First-principles data

Mn2TiSi (Fm-3m) | PBEsol, Reuss's bound at 300 K | Reuss lower bound on the bulk modulus at T = 300 K from GGA-PBEsol: 217.9 GPa